Calculated properties

| formula | space group | method | unit-cell volume (5 atoms) [Å³] |
|---|---|---|---|
| Ca2Se3 | P-1, No. 2 | rMS-RPBEl | 138.7 |